formula & space group & theory & remark & result \\
\hline
Mg5O2Te3 & I-4m2 & DFT-HSE06 & - & conventional cell volume 448.9 Å³; number of atoms in the cell 20 \\
CaBe$_2$Ge$_2$ & P4/nmm, no. 129 & DFT-PBE & - & conventional cell volume (10 atoms) 160.4 Å³ \\
BaFeZnF$_6$ & P312, no. 149 & DFT-r2SCAN & - & conventional cell volume (Z = 1) 142.1 Å³; volume per atom 15.79 Å³ \\
Ti2VW & F-43m & DFT-r2SCAN & - & conventional cell volume 251.8 Å³; number of formula units Z 4 \\
trimolybdenum phosphide & Pm$\bar{3}$n, no. 223 & PET-MAD-S 1.6 (machine-learned potential) & - & conventional cell volume (8 atoms) 114.1 Å³ \\
Li$_4$Mg$_4$BiAs$_3$ & P$\bar{4}$3m, no. 215 & PET-OMAD-S (machine-learned potential) & - & conventional cell volume 250.6 Å³; number of formula units Z 1 \\
dibarium silicide & Pnma, no. 62 & r2SCAN+rVV10 & - & conventional cell volume (12 atoms) 453.0 Å³ \\
Ce2TiO6 & P-3m1 & CHGNet 0.3.0+D3(BJ) (machine-learned potential) & - & conventional cell volume (Z = 1) 108.2 Å³ \\
potassium hydroxide & P2$_1$/c, no. 14 & RPBE & - & conventional cell volume (12 atoms) 241.2 Å³ \\
Sr$_2$Ir$_3$PdAs$_4$ & P$\bar{4}$m2, no. 115 & DFT-r2SCAN & - & conventional cell volume (Z = 1) 191.2 Å³ \\
wurtzite silicon carbide & - & TPSS & - & conventional cell volume (Z = 2) 41.58 Å³ \\
Ti$_5$CN$_4$ & R$\bar{3}$m, no. 166 & DFT-PBEsol & - & conventional cell volume (hexagonal axes) 282.7 Å³; number of formula units Z 3 \\
ThMgPb & I4/mmm, no. 139 & DFT-r2SCAN & - & conventional cell volume 335.5 Å³; number of atoms in the cell 12 \\
SiGe3C2O4 & C2 & MACE-MPA-0+D3(BJ) (machine-learned potential) & - & conventional cell volume 247.9 Å³; number of formula units Z 2 \\
ordered Hf$_{0.25}$Zr$_{1.75}$BN & Cm, no. 8 & DFT-r2SCAN & - & conventional cell volume (32 atoms) 409.8 Å³ \\
Li$_6$Co$_3$I$_{14}$ & P2/m, no. 10 & r2SCAN+rVV10 & - & conventional cell volume (23 atoms) 783.6 Å³ \\
CsH$_4$IF$_4$ & I$\bar{4}$m2, no. 119 & DFT-PBE & - & conventional cell volume 510.4 Å³; number of atoms in the cell 20 \\
MnPtFe10 & P1 & HSE12s & doubtful: this method may have relaxed the cell to another structure than the given one & conventional cell volume (12 atoms) 171.8 Å³ \\
ordered CGe$_{0.5}$Si$_{2.5}$ & Cm, no. 8 & GFN1-xTB (tight binding) & - & conventional cell volume (16 atoms) 258.2 Å³ \\
Ce2Ni2Sn & Immm & DFT-r2SCAN & - & conventional cell volume (Z = 2) 211.2 Å³ \\
MgSc4(SH)2S6 & Imm2 & DFT-r2SCAN & - & conventional cell volume (Z = 2) 613.2 Å³ \\
Sn$_2$Te$_3$ & Pnma, no. 62 & r2SCAN+rVV10 & - & conventional cell volume 676.4 Å³; number of formula units Z 4; volume per atom 33.82 Å³ \\
SrPtCl6 & R-3m & r2SCAN+D3 & - & conventional cell volume (hexagonal axes) 616.1 Å³; number of formula units Z 3 \\
Au$_2$GaS$_3$ & Cc, no. 9 & DFT-r2SCAN & - & conventional cell volume (Z = 4) 528.7 Å³ \\